At the r2SCAN meta-GGA level, Be4Ni2Co3P in P4mm, #99 shows a cell volume V of 176.2 Å³, a number of formula units Z of 2 and a volume per atom of 8.810 Å³. At the DFT (PBEsol) level, GeSc2Se2Te2 in Imm2 shows a cell volume V (14 atoms) of 355.0 Å³. According to DFT (PBEsol), RbRhTe2 in R3m has a cell volume V (hexagonal axes) of 346.2 Å³ and a number of atoms in the cell of 12. At the DFT (PBEsol) level, Ga3InAg4Sb4 in Pm, #6 shows a cell volume V of 255.6 Å³ and a number of formula units Z of 1. At the DFT (PBEsol) level, PtRu2Ni in P-6m2 shows a cell volume V of 52.60 Å³, a number of formula units Z of 1 and a volume per atom of 13.15 Å³. According to r2SCAN meta-GGA, Ga8Mn5 in R3m, #160 has a cell volume V (hexagonal axes, 78 atoms) of 1191 Å³. According to r²SCAN+rVV10, CoZn2GdN16H32Cl8 in P2/m, #10 has a cell volume V of 576.6 Å³ and a number of formula units Z of 1. At the r²SCAN+rVV10 level, SnSiC2 in P-4m2 shows a cell volume V of 51.73 Å³, a number of atoms in the cell of 4 and a volume per atom of 12.93 Å³. At the r2SCAN meta-GGA level, SnHg2GeP4 in I-4, #82 shows a cell volume V of 382.3 Å³, a number of formula units Z of 2 and a volume per atom of 23.89 Å³. At the r2SCAN meta-GGA level, In2PSb in Pmc2_1, #26 shows a cell volume V of 241.1 Å³ and a number of formula units Z of 2. According to r2SCAN meta-GGA, OsSr2H6 in Fm-3m, #225 has a cell volume V of 441.7 Å³ and a number of atoms in the cell of 36. At the r2SCAN meta-GGA level, InAu3Sr2 in Fmmm, #69 shows a cell volume V of 1277 Å³, a number of atoms in the cell of 48 and a volume per atom of 26.60 Å³. According to r2SCAN meta-GGA, Ru3Ge in Pm-3m, #221 has a cell volume V of 56.62 Å³ and a number of formula units Z of 1. According to r2SCAN meta-GGA, TaAg3I2F6 in C2/m, #12 has a cell volume V of 508.6 Å³, a number of formula units Z of 2 and a volume per atom of 21.19 Å³. At the MACE-MPA-0 (machine-learned potential) level, HgSr2N2 in I4/mmm, #139 shows a cell volume V (Z = 2) of 209.5 Å³. At the r²SCAN+rVV10 level, TbInSb2 in P4/mmm shows a cell volume V (Z = 1) of 117.5 Å³. At the DFT-LDA level, VNO2F6 in Cmmm, #65 (remark: doubtful: it relaxed to a cell whose proportions differ from the given one's by over 8%) shows a cell volume V (20 atoms) of 208.5 Å³ and a volume per atom of 10.42 Å³. According to r²SCAN+rVV10, PbPdF6 in R-3, #148 has a cell volume V (hexagonal axes, 24 atoms) of 352.3 Å³ and a volume per atom of 14.68 Å³. At the rev-vdW-DF2 level, AlInSeTe in P3m1, #156 shows a cell volume V of 243.9 Å³ and a number of formula units Z of 2. At the r2SCAN meta-GGA level, GeNb2GaSb2 in P-4m2, #115 shows a cell volume V of 114.7 Å³ and a number of atoms in the cell of 6. According to r2SCAN meta-GGA, Mn2SnSe4 in Cmmm has a cell volume V of 323.3 Å³ and a number of formula units Z of 2. At the rSCAN level, Cs2AsF5 in I4mm, #107 shows a cell volume V (Z = 2) of 359.3 Å³. According to PBE+U, GdBS3 in Pna21 has a cell volume V of 396.4 Å³ and a number of formula units Z of 4. At the DFT (PBEsol) level, Al2Ni3CuTi2 in P-4m2, #115 shows a cell volume V (8 atoms) of 100.6 Å³. At the r2SCAN meta-GGA level, CuPd2Y3 in P2_1/m, #11 shows a cell volume V of 265.2 Å³ and a number of formula units Z of 2. At the r2SCAN meta-GGA level, Cu3O2F2 in P2_1/c, #14 shows a cell volume V (14 atoms) of 159.6 Å³. According to DFT (PBEsol), Sr2CuAsO6 in Fm-3m has a cell volume V (Z = 4) of 451.8 Å³. According to HSE06 hybrid DFT, CuYMgAsP in Cm, #8 has a cell volume V of 397.7 Å³, a number of formula units Z of 4 and a volume per atom of 19.88 Å³. At the HSE06 hybrid DFT level, Cr3Ge in Pm-3m shows a cell volume V (4 atoms) of 47.71 Å³. According to r2SCAN meta-GGA, PbSi3Ge4 in P3m1, #156 has a cell volume V of 188.7 Å³ and a number of atoms in the cell of 8. According to HSE06 hybrid DFT, Pb2Sn2S3Se in Cm, #8 has a cell volume V of 429.4 Å³ and a number of formula units Z of 2. According to revPBE, RuTiO3 in R3c, #161 has a cell volume V (hexagonal axes, Z = 6) of 317.6 Å³.